DFT results

DFT (PBEsol) run on ZrTaTiSi6 (space group P2) finished: unit-cell volume = 132.9 Å³, number of formula units Z = 1
DFT (r2SCAN) run on ScMg4Au5 (space group P4/mmm) finished: volume of the conventional unit cell (Z = 1) = 179.0 Å³
DFT (PBE) run on Cd5S4Se (space group R3m) finished: unit-cell volume (hexagonal axes) = 804.3 Å³, number of atoms in the cell = 30
optB86b-vdW run on MgSb2 (space group I4_122) finished: unit cell volume (12 atoms) = 368.5 Å³, volume per atom = 30.71 Å³
hybrid DFT (HSE06) run on LaIrPtSi2 (space group P4/nmm) finished: cell volume V (10 atoms) = 176.7 Å³
DFT (r2SCAN) run on Cu2O (space group I4_1/amd) finished: unit cell volume = 139.1 Å³, number of atoms in the cell = 12
hybrid DFT (HSE06) run on Ga4AlNSb4 (space group R3m) finished: volume of the unit cell (hexagonal axes) = 766.0 Å³, number of formula units Z = 3, volume per atom = 25.53 Å³
r2SCAN+D3(BJ) run on GeC (space group P63/mmc) finished: conventional cell volume = 41.38 Å³, number of formula units Z = 2
DFT (PBEsol) run on InGa2Al3P6 (space group Cm) finished: unit cell volume (Z = 2) = 505.8 Å³, volume per atom = 21.07 Å³
DFT (r2SCAN) run on Ag2P2O7 (space group C2/m) finished: unit-cell volume (Z = 2) = 278.5 Å³, volume per atom = 12.66 Å³
SevenNet-0 (machine-learned potential) run on Cs4RbCuSb2 (space group R-3m) finished: unit cell volume (hexagonal axes, 24 atoms) = 1119 Å³
DFT (r2SCAN) run on Ga3Al3N2Sb4 (space group P3m1) finished: cell volume V = 275.2 Å³, number of formula units Z = 1
DFT (r2SCAN) run on HfZr4C4 (space group I4/m) finished: cell volume = 260.3 Å³, number of atoms in the cell = 18
DFT (PBEsol) run on LiMgP (space group R-3m) finished: unit cell volume (hexagonal axes, Z = 6) = 322.7 Å³, volume per atom = 17.93 Å³
MACE-MPA-0 (machine-learned potential) run on ilmenite-type CuVO3 (space group R-3) finished: conventional cell volume (hexagonal axes, Z = 6) = 315.6 Å³
DFT (PBE) run on CoCu3In4 (space group P3m1) finished: cell volume V = 151.0 Å³, number of formula units Z = 1
EAM (force field) run on Pd8CuAg (space group P4/m) finished: conventional cell volume = 146.6 Å³, number of atoms in the cell = 10, volume per atom = 14.66 Å³
DFT (r2SCAN) run on La2Ni2ZnGa3 (space group Cmmm) finished: conventional cell volume (16 atoms) = 315.2 Å³, volume per atom = 19.70 Å³
DFT (r2SCAN) run on Co2Sn3S3 (space group R-3) finished: unit cell volume (hexagonal axes, 96 atoms) = 1808 Å³
DFT (PBEsol) run on Tl2Au2Se3S (space group Amm2) finished: cell volume V = 408.6 Å³, number of formula units Z = 2, volume per atom = 25.54 Å³
PET-OMat-S (machine-learned potential) run on W6Cr7 (space group R-3m) finished: cell volume V (hexagonal axes) = 537.2 Å³, number of formula units Z = 3
DFT (PBEsol) run on Ti5O2 (space group C2/c) finished: volume of the conventional unit cell (28 atoms) = 354.0 Å³
DFT (r2SCAN) run on RbPbBi (space group P6_3mc) finished: unit cell volume (6 atoms) = 256.8 Å³
r2SCAN+rVV10 run on CaY14HfON15 (space group Pmma) finished: conventional cell volume = 913.3 Å³, number of formula units Z = 2, volume per atom = 14.27 Å³